When YZn(100)/ThN(100) is calculated with r²SCAN+rVV10, the work of separation per unit area is 2.70 J m-2, the shortest interatomic distance across the interface is 2.21 Å and the Φ(film) − Φ(substrate) is 1.85 eV.
We ran r²SCAN+rVV10 on Bi2O2Se(101)/HfSiO4(100) and found that its work of separation per unit area is 0.583 J m-2, its shortest interatomic distance across the interface is 1.99 Å and its interfacial dipole shift is -1.52 eV.
When C2/m CuAl(001) on R-3m CuGaO2(01-12) is calculated with r²SCAN+rVV10 (remark: this method failed a lab check: work of separation), the work of separation per unit area is 1.37 J m-2.
When Tl(0001) on CaF2(110) (fluorite structure) is calculated with r²SCAN+rVV10 (remark: this method failed a lab check: a work of adhesion's change between two substrates), the interface separation energy is 0.39 J m-2, the adhesion work (no more than twice the surface energy of the metal) is 0.39 J m-2 and the contact angle is 99 °.
When InP(110)/Si2CN4(100) is calculated with r²SCAN+rVV10, the work of separation per unit area is 0.991 J m-2, the shortest interatomic distance across the interface is 1.71 Å and the interfacial dipole shift is -0.921 eV.
We ran r²SCAN+rVV10 on Zn(0001) on Li2SiO3(100) (lithium metasilicate structure) (remark: this method failed a lab check: a work of adhesion's change between two substrates) and found that its interface separation energy is 0.44 J m-2, its adhesion work (no more than twice the surface energy of the metal) is 0.44 J m-2 and its contact angle is 104 °.
We ran r²SCAN+rVV10 on I4/mmm Ba2ZrO4(001) on I4mm Pb2ZrTiO6(110) [perovskite (100)] and found that its work of separation per unit area is 2.77 J m-2, its shortest interatomic distance across the interface is 1.96 Å and its interfacial dipole shift is -2.14 eV.
We ran r²SCAN+rVV10 on P42/mnm MgF2(100) on F-43m GaAs(100) and found that its work of separation per unit area is 0.21 J m-2, its shortest interatomic distance across the interface is 2.33 Å and its interfacial dipole shift is -0.01 eV.
We ran r²SCAN+rVV10 on Cu6Sn5(110)/Sm(0001) and found that its work of separation per unit area is 2.69 J m-2, its shortest interatomic distance across the interface is 2.77 Å and its Φ(film) − Φ(substrate) is 1.03 eV.
When AlB2(0001)/ScS(100) is calculated with r²SCAN+rVV10, the work of separation per unit area is 2.36 J m-2, the shortest interatomic distance across the interface is 2.42 Å and the Φ(film) − Φ(substrate) is 2.74 eV.
When LaMg3(100)/SrS2(001) is calculated with r²SCAN+rVV10 (remark: this method failed a lab check: work of separation), the work of separation per unit area is 2.56 J m-2.
When YSb(100)/KCl(100), coincidence cell 2 is calculated with r²SCAN+rVV10 (remark: this method failed a lab check: work of separation), the work of separation per unit area is 0.260 J m-2.
When the PtSi(011) (MnP type)–Li(110) interface is calculated with r²SCAN+rVV10 (remark: this method failed its lab check), the interface separation energy is 2.38 J m-2, the adhesion work (no more than twice the surface energy of the metal) is 1.10 J m-2 and the contact angle is 0 °.
When the AlF3(01−12) (rhombohedral trifluoride type)–In(101) interface is calculated with r²SCAN+rVV10 (remark: this method failed a lab check: a work of adhesion's change between two substrates), the interface separation energy is 0.25 J m-2, the adhesion work (no more than twice the surface energy of the metal) is 0.25 J m-2 and the contact angle is 122 °.
We ran r²SCAN+rVV10 on NiMnSb(110)/SiB3(110) (remark: this method failed a lab check: work of separation) and found that its work of separation per unit area is 2.33 J m-2.
When CsF(100)/Cu2ZnGeTe4(001) is calculated with r²SCAN+rVV10, the work of separation per unit area is 0.491 J m-2, the shortest interatomic distance across the interface is 1.95 Å and the interfacial dipole shift is -2.67 eV.
We ran r²SCAN+rVV10 on the RuO2(101) (rutile type)–CuAu(101) interface and found that its interface separation energy is 1.52 J m-2, its adhesion work (no more than twice the surface energy of the metal) is 1.52 J m-2, its contact angle is 85 ° and its interfacial spacing d is 1.63 Å.
When Pm-3m TmAu(100) on P42/mnm SnO2(100), fit 2 is calculated with r²SCAN+rVV10 (remark: this method failed a lab check: work of separation), the work of separation per unit area is 5.04 J m-2.
When I41/amd ZrSiO4(110) on P42/mnm TiO2(100), fit 2 is calculated with r²SCAN+rVV10, the work of separation per unit area is 1.94 J m-2, the shortest interatomic distance across the interface is 1.94 Å and the interfacial dipole shift is 0.210 eV.
When Fe4N(100)/Po(100) is calculated with r²SCAN+rVV10, the work of separation per unit area is 2.35 J m-2, the shortest interatomic distance across the interface is 2.61 Å and the Φ(film) − Φ(substrate) is -0.19 eV.
We ran r²SCAN+rVV10 on P63mc MgTe(10-10) on R-3m TlSbTe2(0001) and found that its work of separation per unit area is 0.343 J m-2, its shortest interatomic distance across the interface is 2.99 Å and its interfacial dipole shift is 1.29 eV.
When the Mo2N(001) (anti-anatase type)–Re(0001) interface is calculated with r²SCAN+rVV10, the interface separation energy is 4.11 J m-2, the adhesion work (no more than twice the surface energy of the metal) is 4.11 J m-2, the contact angle is 73.6 ° and the interfacial spacing d is 2.27 Å.
We ran r²SCAN+rVV10 on GeAsSe(001)/BaS3(001) and found that its work of separation per unit area is 0.19 J m-2, its shortest interatomic distance across the interface is 3.36 Å and its interfacial dipole shift is 0.01 eV.
We ran r²SCAN+rVV10 on Fd-3m YNi2(100) on Fm-3m SrO(100) (remark: this method failed a lab check: work of separation) and found that its work of separation per unit area is 1.35 J m-2.